- La2CdO4 (space group C2/m): r2SCAN meta-GGA distance between the nearest cadmium and oxygen atoms 2.06 Å, distance between the nearest lanthanum and oxygen atoms 2.37 Å
- NiIr5Ga4 (space group P4/mmm): r2SCAN meta-GGA distance between the nearest iridium and gallium atoms 2.57 Å, distance between the nearest nickel and iridium atoms 2.58 Å
- NaBaYCl6 (space group P-31c): r²SCAN+rVV10 distance between the nearest yttrium and chlorine atoms 2.64 Å, distance between the nearest sodium and chlorine atoms 2.75 Å, distance between the nearest barium and chlorine atoms 3.07 Å
- Eu5Nb4O15 (space group P-3m1): r2SCAN meta-GGA distance between the nearest niobium and oxygen atoms 1.87 Å, distance between the nearest europium and oxygen atoms 2.48 Å
- C6H10Br2HgN2S4 (space group P-1): r²SCAN+rVV10 distance between the nearest nitrogen and hydrogen atoms 1.03 Å, distance between the nearest hydrogen and carbon atoms 1.09 Å, distance between the nearest nitrogen and carbon atoms 1.32 Å, distance between the nearest carbon and sulfur atoms 1.69 Å, distance between the nearest hydrogen and bromine atoms 2.28 Å, distance between the nearest mercury and sulfur atoms 2.51 Å
- Y4FePd (space group C2/c): r2SCAN meta-GGA distance between the nearest yttrium and iron atoms 2.84 Å, distance between the nearest yttrium and palladium atoms 2.91 Å
- CaAgSn2 (space group I4/mmm): r2SCAN meta-GGA distance between the nearest silver and tin atoms 2.95 Å, distance between the nearest calcium and silver atoms 3.14 Å, distance between the nearest calcium and tin atoms 3.24 Å
- Ti2RhAl3 (space group P63/mmc): r2SCAN meta-GGA distance between the nearest rhodium and aluminum atoms 2.51 Å, distance between the nearest titanium and aluminum atoms 2.93 Å
- Nb8Al (space group Fmmm): r2SCAN meta-GGA Nb–Nb nearest-neighbor distance 2.77 Å, distance between the nearest niobium and aluminum atoms 2.86 Å
- Ni3PdO6 (space group R3): r²SCAN+U distance between the nearest nickel and oxygen atoms 1.90 Å, distance between the nearest palladium and oxygen atoms 1.99 Å
- K3GdSi2O7 (space group P63/mcm): r2SCAN meta-GGA distance between the nearest silicon and oxygen atoms 1.62 Å, distance between the nearest gadolinium and oxygen atoms 2.28 Å, distance between the nearest potassium and oxygen atoms 2.76 Å
- Hf3Zr2Ge4 (space group P21/c): r2SCAN meta-GGA Ge–Ge nearest-neighbor distance 2.64 Å, distance between the nearest hafnium and germanium atoms 2.64 Å, distance between the nearest zirconium and germanium atoms 2.79 Å
- Sr5Mg4 (space group C2/m): r2SCAN meta-GGA Mg–Mg nearest-neighbor distance 3.02 Å, distance between the nearest strontium and magnesium atoms 3.55 Å
- LaZnAl (space group C2/m): r2SCAN meta-GGA Al–Al nearest-neighbor distance 2.64 Å, distance between the nearest zinc and aluminum atoms 2.69 Å, distance between the nearest lanthanum and zinc atoms 3.14 Å
- Ca2Cu6P5 (space group I4/mmm): r2SCAN meta-GGA P–P nearest-neighbor distance 2.25 Å, distance between the nearest copper and phosphorus atoms 2.36 Å, distance between the nearest calcium and phosphorus atoms 3.01 Å
- Sr2LaSbO6 (space group R-3): r2SCAN meta-GGA distance between the nearest antimony and oxygen atoms 2.00 Å, distance between the nearest lanthanum and oxygen atoms 2.38 Å, distance between the nearest strontium and oxygen atoms 2.52 Å
- Pb3TiO6 (space group Cmc21): r²SCAN+rVV10 distance between the nearest titanium and oxygen atoms 1.75 Å, distance between the nearest lead and oxygen atoms 2.15 Å
- TiVCr (space group Cmcm): r2SCAN meta-GGA distance between the nearest vanadium and chromium atoms 2.43 Å, distance between the nearest titanium and chromium atoms 2.68 Å
- Nb2O5 (space group P1): r2SCAN meta-GGA distance between the nearest niobium and oxygen atoms 1.75 Å
- Mg3Ni2PdIn3 (space group P-62m): r2SCAN meta-GGA distance between the nearest magnesium and palladium atoms 2.64 Å, distance between the nearest magnesium and nickel atoms 2.73 Å, distance between the nearest nickel and indium atoms 2.82 Å
- NbCoRh2 (space group P4/mmm): r2SCAN meta-GGA distance between the nearest cobalt and rhodium atoms 2.68 Å, distance between the nearest niobium and rhodium atoms 2.68 Å
- AgBiFe2O6(O2) (space group P1): r²SCAN+U O–O nearest-neighbor distance 1.29 Å, distance between the nearest iron and oxygen atoms 1.82 Å, distance between the nearest silver and oxygen atoms 2.02 Å, distance between the nearest bismuth and oxygen atoms 2.17 Å
- C12H17FN2O3 (space group P-1): r²SCAN+rVV10 distance between the nearest hydrogen and nitrogen atoms 1.03 Å, distance between the nearest carbon and hydrogen atoms 1.08 Å, distance between the nearest carbon and oxygen atoms 1.21 Å, distance between the nearest carbon and fluorine atoms 1.33 Å, distance between the nearest carbon and nitrogen atoms 1.37 Å
- HfAuZn2 (space group Cmcm): r2SCAN meta-GGA Zn–Zn nearest-neighbor distance 2.45 Å, distance between the nearest gold and zinc atoms 2.58 Å, distance between the nearest hafnium and zinc atoms 2.91 Å